rock-salt CsH (Fm-3m, No. 225) was studied in r2SCAN, where its cell volume (Z = 4) equals 257.9 Å³.